Calculated properties

CdCl2-type CoCl2 (R-3m) by MS2 (remark: other calculations of this phase find no net moment) => net moment per formula unit 3.0 μB
Ba3 Mn2 O6 Sr1 (C2) by HSE (remark: another spin order may be lower) => total spin moment 6.95 μB/formula unit
Mg2 Mn1 O6 Ti1 (P4/mmm) by DFT-LDA (remark: not the ground state) => magnetic moment 2.97 μB per formula unit
Ca8N (Fm-3m) by r²SCAN => total magnetic moment 0.91 μB/formula unit
CoNi2Pd4Sb (P4/mmm) by GGA-PBEsol (remark: another spin order may be lower) => magnetic moment 3.61 μB per formula unit
hexagonal Mn3Ga (P6_3/mmc) by GGA-PBE (remark: not the ground state) => magnetic moment per formula unit 3.95 μB
Cl6 Np2 Rb1 (P-1) by r2SCAN+rVV10 => total spin moment 0.00 μB/formula unit
Sc4Zn3Ga (R-3m) by r²SCAN => net moment 0.00 μB/formula unit
α-SrUO4 by BEEF-vdW => magnetic moment per formula unit 0.00 μB
TiFeI6 (R3) by DFT-LDA (remark: another spin order may be lower) => total magnetic moment per formula unit 4.0 μB
Re1 Rh9 V2 (R3m) by r²SCAN => total spin moment per formula unit 0.00 μB
Fe2 Ni5 (C2/c) by r²SCAN => magnetic moment per formula unit 9.59 μB
As1 Sc1 Yb1 (I4/mmm) by r²SCAN => magnetic moment per formula unit 0.69 μB
Rh2 Sb2 Sr1 (I4/mmm) by r²SCAN => total magnetic moment 0.92 μB per formula unit
Ba5Ir5Ga (Amm2) by r²SCAN => total magnetic moment 0.00 μB/formula unit
A15 Nb3Au by rev-vdW-DF2 => net magnetic moment per f.u. 0.00 Bohr magnetons
Ba1 Nb4 O11 (P6_322) by r²SCAN => magnetic moment per formula unit 0.00 μB
PON9 (P21/c) by HSE06+D3 => total magnetic moment 0.00 μB per formula unit
Au1 O5 Pu1 (P-1) by r²SCAN => magnetic moment 0.00 μB per formula unit
La1 Li12 Mg16 (I-43m) by r²SCAN => magnetic moment 0.00 μB per formula unit
Ni5 Sb4 Se1 (P6_3/mmc) by r²SCAN => total magnetic moment per formula unit 0.00 μB
L21 Ni2HfGa by r2SCAN-L => total spin moment per formula unit 0.00 μB
Cr1 N6 Na3 Np2 (C2/m) by r²SCAN => total magnetic moment per formula unit 5.00 μB
Na1 Ni2 Sr2 Zn1 (P-3m1) by r2SCAN+rVV10 => magnetic moment 0.00 μB per formula unit